Computed values

Task: estimate the r2SCAN+rVV10 result for BaSeTe (Imm2, orthorhombic).
Answer: width of the photon-energy range with hyperbolic dispersion 1.62 eV and average imaginary part of the interband relative permittivity (800–2500 nm) 1.1

Q: What does HSE06+D3 give for orthorhombic Sb2Se3 (Pnma, orthorhombic)?
A: The d_max from Se to its first coordination shell is 2.786 Å.

Task: estimate the r2SCAN result for CeMnSi2(010) (Cmcm, orthorhombic) (terminated by Si over Ce).
Answer: outward displacement of the outermost Si atoms relative to the slab centre -0.05 Å

Task: estimate the r2SCAN result for a neutral aluminum monovacancy (V_{Al}) in AlGa2Zn9 (P4/mmm, tetragonal) (Al-rich).
Answer: defect formation enthalpy ΔH_f 0.46 eV

Q: What does r2SCAN+SOC give for holes in the valence band of PtRuSb2Zr2 (I-42d, tetragonal) (remark: The undoped crystal's own electrons and holes change the coefficient by 10 μV/K or more up to 10¹⁸ per cm³ at 900 K, and the second set's often at heavier doping and lower temperature too. Those values hang on the gap, and on giving electrons and holes the same relaxation time. HSE06 gives these bands a gap of 1.59 eV)?
A: The 300 K Seebeck coefficient when doped to 1e+18 carriers per cubic centimeter is 548 uV/K, the 300 K Seebeck coefficient when doped to 1e+19 carriers per cubic centimeter is 354 uV/K, the 300 K Seebeck coefficient when doped to 1e+20 carriers per cubic centimeter is 193 uV/K and the 300 K Seebeck coefficient when doped to 1e+21 carriers per cubic centimeter is 107 uV/K.

Q: What does r2SCAN+rVV10 give for Cl6MgRa2 (P2_1/c, monoclinic) (at a temperature of 300 K)?
A: The κ_L along a is 0.53 W/m·K, the lattice thermal conductivity along the b axis is 0.50 W/m·K and the phonon thermal conductivity parallel to c is 0.51 W/m·K.

Task: estimate the PBE0 result for the silicon-silicon pair (Si_{N}–Si_{N}) in β-N4Si3 (P6_3/m, hexagonal).
Answer: complex binding energy for (Si_{N}–Si_{N})[2+] formed from Si_{N}[+] + Si_{N}[+] (positive means attraction) -0.24 eV, complex binding energy for (Si_{N}–Si_{N})[0] formed from Si_{N}[−] + Si_{N}[+] (positive means attraction) 3.84 eV and complex binding energy for (Si_{N}–Si_{N})[2−] formed from Si_{N}[−] + Si_{N}[−] (positive means attraction) 0.35 eV

Q: What does r2SCAN give for C6CrCs2FeN6 (Fm-3m, cubic)?
A: The C–N nearest-neighbor distance is 1.17 Å, the Fe–C nearest-neighbor distance is 1.89 Å, the Cr–N nearest-neighbor distance is 2.01 Å and the Cs–N nearest-neighbor distance is 3.62 Å.

Q: What does r2SCAN+rVV10 give for Sr3CaSe4 (Cmmm) (at 300 K)?
A: The a-axis lattice thermal conductivity of a single 100 nm grain is 5.6 W/m·K, the b-axis lattice thermal conductivity of a single 100 nm grain is 5.1 W/m·K and the lattice thermal conductivity κ_L of an individual 100 nm crystallite along the c axis is 6.1 W/m·K.

Task: estimate the r2SCAN result for Ru5YZr4 (P4/mmm, tetragonal).
Answer: modulus of rigidity 81.2 GPa, E 210 GPa, lateral contraction ratio ν 0.30, crystallographic density D_x 8.95 g/cm^3, inverse volume compressibility 171 GPa and Ranganathan–Ostoja-Starzewski anisotropy index 0.49

Task: estimate the HSE06 result for AlCl6Cs2In (Fm-3m, cubic).
Answer: computed energy band gap 3.51 eV

Task: estimate the r2SCAN result for CaLaMgNbO6 (Cm, monoclinic).
Answer: ⟨q_Bader⟩(Ca) 1.62 e, ⟨q_Bader⟩(La) 2.15 e, ⟨q_Bader⟩(Mg) 1.76 e, ⟨q_Bader⟩(Nb) 2.84 e and ⟨q_Bader⟩(O) -1.39 e

Q: What does r2SCAN give for CoIn4IrSr2 (Amm2, orthorhombic) (remark: without LO-TO splitting)?
A: The highest phonon wavenumber at q = 0 (without LO–TO splitting) is 175 1/cm.

Task: estimate the PBEsol result for CdN6 (C2, monoclinic) (uniaxially strained by -1.2% along [100]).
Answer: minimum optical phonon frequency ω_min at the Γ point (imaginary modes negative) 50.31 1/cm, direction-averaged optical dielectric constant 3.479 and mean long-wavelength refractive index 1.865

Q: What does r2SCAN give for CrS6Ti2Tl2 (P-1, triclinic)?
A: The electron effective mass for density of states calculations is 1.9 m0, the conduction-band effective DOS at 300 K is 6.4e+19 cm⁻³, the energy separation to the next conduction band of the same spin is 0.12 eV, the effective hole mass is 1.8 m0, the m_dh* is 5.4 m0 and the effective valence band density of states (300 K) is 3.2e+20 cm⁻³.

Task: estimate the MACE-MPA-0 (machine-learned potential) result for C5HfMo2Si2 (P3m1, trigonal) (using the TiMo2Si2C5 cell parameters) (remark: without LO-TO splitting).
Answer: highest phonon wavenumber at q = 0 (without LO–TO splitting) 706 1/cm

Task: estimate the r2SCAN+U+rVV10 shifted to the HSE06 gap result for ScCrI6 (P-31m).
Answer: computed E_onset − E_g 0.24 eV, energy at which direct absorption first reaches 10 per micrometre 2.58 eV, α_direct at λ = 589 nm 0.42 per μm and ideal solar conversion efficiency of a 0.5 micron thick PV cell without phonon-assisted absorption 18.2 %

Task: estimate the r2SCAN result for CoSb2-type IrN2.
Answer: closest N–N contact distance 1.43 Å and Ir–N nearest-neighbor distance 2.03 Å

Q: What does r2SCAN give for AlCuMg (Amm2, orthorhombic)?
A: The absorption cross section per unit volume of a small sphere in water from 400 to 700 nm is 9.7 μm²/μm³ and the absorption cross section per unit volume of a small sphere in water from 700 to 1350 nm is 2.7 μm²/μm³.

Q: What does r2SCAN shifted to the HSE06 gap give for Ag3GeP7 (P2_1/m, monoclinic)?
A: The computed E_onset − E_g is 0.63 eV, the energy at which direct absorption first reaches 10 per micrometre is 1.86 eV, the α_direct at λ = 589 nm is 17 per μm and the ideal solar conversion efficiency of a 0.5 micron thick PV cell without phonon-assisted absorption is 16.6 %.

Task: estimate the r2SCAN result for half-Heusler BiNiZr.
Answer: C11 202 GPa, C12 71.4 GPa and C44 33.2 GPa

Task: estimate the r2SCAN result for Y2CoAs (Amm2).
Answer: plasma energy ħω_p 2.02 eV, RMS Fermi velocity 2.97 ×10⁵ m/s, figure of merit ρ_0λ 37.9 ×10⁻¹⁶ Ω m², lowest Drude plasma frequency 0.91 eV, maximum plasma frequency 2.93 eV and ρ_0λ along the best axis 18.9 ×10⁻¹⁶ Ω m²

Task: estimate the LAK result for C2Cr3N3Ta2 (P3m1, trigonal).
Answer: electronic DOS in a window of about ±0.2 eV centered on the Fermi energy 0.240 states/eV per atom

Q: What does r2SCAN give for Ba2MgGa3 (Imm2)?
A: The product of resistivity and electron mean free path along the least favourable axis is 87.1 ×10⁻¹⁶ Ω m² and the degree of transport spin polarisation is 25 %.

Task: estimate the r2SCAN result for Nb2O9Ra3Zn (P-3m1, trigonal).
Answer: in-plane electron effective mass m*_ab 1.1 m0 and electron effective mass along the c axis 2.2 m0

Task: estimate the r2SCAN result for Ru5SiV2 (Pbam, orthorhombic).
Answer: unscreened Drude plasma frequency ħω_p 2.84 eV, minimum unscreened ħω_p over polarizations 2.41 eV, lowest-energy plasmon 17.66 eV, solar absorptivity of the opaque material 36 %, luminous transmittance of a 10 nm thick film 8 % and width of the photon-energy range with hyperbolic dispersion 0.00 eV

Task: estimate the r2SCAN+U and HSE06 result for F8Fe5O4 (Cmmm, orthorhombic).
Answer: highest longitudinal-optic (LO) polar mode frequency 749 1/cm

Task: estimate the r2SCAN result for Au5Sc (Cmmm, orthorhombic).
Answer: EFG V_zz (Sc) -0.27 ×10²¹ V/m², quadrupole asymmetry parameter for scandium 0.56, magnitude of e²qQ/h at the Sc site 1.42 MHz and highest pure quadrupole resonance frequency of scandium 0.294 MHz

Q: What does r2SCAN+U give for BCuGdO5Ra (P4bm, tetragonal)?
A: The Gd-projected spin moment magnitude from a calculation with spin-orbit coupling is 6.87 μB and the Cu-projected spin moment magnitude from a calculation with spin-orbit coupling is 0.59 μB.

Q: What does r2SCAN+D3(BJ) give for a sheet of NaH3O2 (Pbca) (1 layer)?
A: The energy of cleavage is 0.41 J m⁻².

Task: estimate the r2SCAN result for BCNiY (P4/nmm, tetragonal).
Answer: phonon cutoff energy 140 meV

Task: estimate the r2SCAN result for B3LiN6Sr4 (Im-3m, cubic).
Answer: EFG V_zz (Li) 0.00 ×10²¹ V/m², EFG V_zz (Sr) -8.07 ×10²¹ V/m², quadrupole asymmetry parameter for strontium 0.00, magnitude of e²qQ/h at the Sr site 59.5 MHz, highest pure quadrupole resonance frequency of strontium 9.92 MHz and EFG V_zz (B) -3.47 ×10²¹ V/m²